| crystal | space group | case | method | mean surface energy [J/m²] | empty surface states below conduction bottom [eV] | mean tensile surface stress averaged over directions [N/m] |
|---|---|---|---|---|---|---|
| CuMg2GaS4 | I-42m | (001) surface, ending in half a plane of CuGa over 2 S | r2SCAN meta-GGA | 0.99 | 0.55 | -0.1 |